Task: estimate the r2SCAN+U result for monoclinic Na<sub>3</sub>WF<sub>7</sub> (sodium tungsten fluoride) (#8).
Answer: Curie temperature 0.38 K, mean field temperature 0.57 K, Curie Weiss temperature 0.57 K, magnon bandwidth 0.29 meV, spin wave stiffness 0.59 meV Å² and exchange stiffness 0.00 pJ/m

Task: estimate the DFT (r2SCAN) result for cubic Hf<sub>3</sub>ZrN (hafnium zirconium nitride) (#221).
Answer: nearest neighbours (Hf–N) 2.25 Å and nearest neighbours (Hf–Zr) 3.19 Å

Task: estimate the r2SCAN+SOC result for monoclinic K<sub>3</sub>Sr<sub>2</sub>BiO<sub>6</sub> (potassium strontium bismuth oxide) (#12).
Answer: valence spin splitting 0.00 meV, valence spin splitting coefficient α 0.00 eV Å, conduction spin splitting 0.00 meV and conduction spin splitting coefficient α 0.00 eV Å

Task: estimate the SG4 result for Hf3NbAl8 (R3m).
Answer: density of states within about 0.4 eV of the Fermi level 0.433 states/eV per atom

Q: What does DFT (r2SCAN) give for the (001) face of tetragonal LaFeGe<sub>3</sub> (lanthanum iron germanide) (#107) (top layer 2 Ge, then Fe)?
A: The work function is 4.24 eV.

Task: estimate the r2SCAN+U result for tetragonal TiNbO<sub>4</sub> (titanium niobium oxide) (#109).
Answer: bulk over shear modulus 2.22, longitudinal sound speed 8.14 km/s, transverse sound speed 4.32 km/s, mean sound speed 4.83 km/s, Debye temperature 638 K and minimum lattice thermal conductivity 1.8 W/(m K)

Q: What does r2SCAN+U give for trigonal RbFeOsO<sub>6</sub> (rubidium iron osmium oxide) (#149)?
A: The mean Bader basin volume (Rb) is 27.3 Å³, the mean Bader basin volume (Fe) is 7.8 Å³, the mean Bader basin volume (Os) is 9.1 Å³ and the mean Bader basin volume (O) is 15.8 Å³.

Q: What does r2SCAN+rVV10 give for BiSb2Te3 (P-3m1)?
A: The states at the Fermi level is 0.021 per eV per atom.

Q: What does hybrid DFT (HSE06) give for the N<sub>S</sub> defect in α-La<sub>2</sub>S<sub>3</sub> (4c (0.15, 0.25, 0.78))?
A: The transition level above valence band (+2/+1) is 0.23 eV, the transition level below conduction band (+2/+1) is 1.50 eV, the transition level above valence band (+1/-1) is 1.04 eV and the transition level below conduction band (+1/-1) is 0.69 eV.

Task: estimate the PET-MAD-S 1.6 (machine-learned potential) result for rhombohedral Ca-Cu-Zn-Al compound CaCuZnAl (#160).
Answer: elastic constant C44 23.56 GPa, Poisson's ratio (Hill average) 0.237, longitudinal speed of sound in a polycrystal 4.995 km/s, transverse speed of sound in a polycrystal 2.934 km/s and elastic Debye temperature 356.6 K

Task: estimate the DFT (r2SCAN) result for Sc2ZnSn (P4/mmm).
Answer: mean Bader basin volume (Sc) 13.2 Å³, mean Bader basin volume (Zn) 23.2 Å³ and mean Bader basin volume (Sn) 32.0 Å³

Task: estimate the DFT (r2SCAN) result for the (11-20) surface of wurtzite AlN (P63mc).
Answer: surface energy 2.51 J/m2

Task: estimate the DFT (r2SCAN) result for Y3AgZn (Cmcm).
Answer: resistivity times mean free path along worst axis 39.0 ×10⁻¹⁶ Ω m²

Task: estimate the DFT (r2SCAN) result for trigonal LaSc<sub>2</sub>S<sub>3</sub> (lanthanum scandium sulfide) (#164).
Answer: states at the Fermi level per eV per atom of its element (La 5d) 0.73, states at the Fermi level per eV per atom of its element (La 4f) 0.20, states at the Fermi level per eV per atom of its element (Sc 3d) 0.97 and states at the Fermi level per eV per atom of its element (S 3p) 0.064

Task: estimate the r2SCAN with the coupling to phonons result for orthorhombic Sc<sub>3</sub>AgS (scandium silver sulfide) (#62).
Answer: Sommerfeld coefficient γ in r2SCAN 10.14 mJ/(mol K²)

Q: What does DFT (r2SCAN) give for hexagonal Sr-La-Au compound SrLa<sub>2</sub>Au<sub>6</sub> (#191)?
A: The computed band gap with spin-orbit coupling is 0.00 eV.